Simulation summary

formula; space group; method; remark; result
Ac4Se2TeSH4; C2/m; DFT (r2SCAN); -; volume of the unit cell (24 atoms) 542.1 Å³
TlNi4S4; Cmmm, #65; DFT-PBE; -; cell volume (Z = 2) 368.6 Å³
Fe6CdSi; R-3m; DFT-PBEsol; -; "cell volume V (hexagonal axes) 283.6 Å³; number of atoms in the cell 24"
Pd2GeSi2; I4/mmm; DFT-PBEsol; -; conventional cell volume (Z = 2) 160.2 Å³
ZnPS3; P-1, #2; rVV10; -; "unit-cell volume 215.6 Å³; number of atoms in the cell 10"
Ir3Zn8; C2/m, #12; DFT (r2SCAN); -; conventional cell volume (Z = 2) 299.6 Å³
Mg2CdS2Se; Cmc2_1, #36; MACE-MPA-0+D3(BJ) (machine-learned potential); -; volume of the unit cell (Z = 4) 588.7 Å³
La2Ag2SiAl; P3m1, #156; DFT (r2SCAN); -; unit cell volume (6 atoms) 148.3 Å³
Li2GeS3; P6_1, #169; DFT (r2SCAN); -; "conventional cell volume 730.8 Å³; number of formula units Z 6"
BaSnO2Te; P4/mmm; MACE-MPA-0 (machine-learned potential); -; "conventional cell volume 118.5 Å³; number of atoms in the cell 5"
Mg2Sc6CO; Fm-3m, #225; DFT (r2SCAN); -; "cell volume V 753.2 Å³; number of formula units Z 4; volume per atom 18.83 Å³"
Y2CoRhO6; P2_1/c, #14; r2SCAN+U; -; "volume of the conventional unit cell 216.8 Å³; number of formula units Z 2"
Al3BP3Sb; P3m1, #156; PET-OMAD-S (machine-learned potential); -; unit cell volume (8 atoms) 158.3 Å³
NiCu; Pm-3m, #221; PET-OMat-S (machine-learned potential); -; unit cell volume (Z = 1) 22.48 Å³
Li2Na2STe; P4mm, #99; PET-OMat-S (machine-learned potential); -; "cell volume V 139.8 Å³; number of atoms in the cell 6"
Cs2NiCl5; I4mm, #107; PET-OMat-S (machine-learned potential); -; cell volume (16 atoms) 556.1 Å³
Ga3Al3Sb2PAs3; Cm, #8; vdW-DF2; -; unit cell volume (24 atoms) 645.0 Å³
Li3Zn2; R-3m, #166; MACE-MPA-0 (machine-learned potential); -; "conventional cell volume (hexagonal axes, Z = 3) 229.5 Å³; volume per atom 15.30 Å³"
InAl2NP2; Cm, #8; r2SCAN+SOC; -; "unit cell volume (12 atoms) 216.0 Å³; volume per atom 18.00 Å³"
NaLi3TiTeSe3; P2_1, #4; r2SCAN+rVV10; -; unit-cell volume (18 atoms) 431.3 Å³
NbCo2Cu; P4/mmm, #123; SevenNet-0 (machine-learned potential); doubtful: it relaxed to a cell whose proportions differ from the given one's by over 8%; unit cell volume (4 atoms) 49.97 Å³
InBP2; R3m, #160; DFT (LDA); -; "conventional cell volume (hexagonal axes) 210.6 Å³; number of formula units Z 3"
Ba4MgTe5; R-3m, #166; DFT (LDA); -; "volume of the conventional unit cell (hexagonal axes) 1118 Å³; number of formula units Z 3; volume per atom 37.26 Å³"
CsAlC2O6; R-3, #148; PET-OMat-S (machine-learned potential); -; cell volume V (hexagonal axes, Z = 3) 406.4 Å³
TiMnIrCu; P4_2/mmc, #131; PET-OMat-S (machine-learned potential); -; "cell volume V 108.3 Å³; number of formula units Z 2; volume per atom 13.53 Å³"
Dy2Fe11Co6B3; R-3m; DFT-PBE; -; "unit-cell volume (hexagonal axes) 808.5 Å³; number of atoms in the cell 66"
PdCdSb; F-43m, #216; DFT (r2SCAN); -; "unit cell volume 262.7 Å³; number of formula units Z 4"
SrB2PtO6; R-3; PET-MAD-S 1.6 (machine-learned potential); -; unit-cell volume (hexagonal axes, Z = 3) 347.0 Å³
BaCa2ZnSi2O8; P-3m1, #164; DFT-PBEsol; -; volume of the unit cell (14 atoms) 173.8 Å³
Ra2BiTaO6; R32, #155; hybrid DFT (HSE06); -; "volume of the conventional unit cell (hexagonal axes) 987.0 Å³; number of formula units Z 6"
A15 Mo3Ga; Pm-3n, #223; DFT-PBE; -; "cell volume 122.3 Å³; number of atoms in the cell 8; volume per atom 15.29 Å³"
CdHgZnTe3; Imm2, #44; DFT-PBEsol; -; volume of the unit cell (12 atoms) 385.7 Å³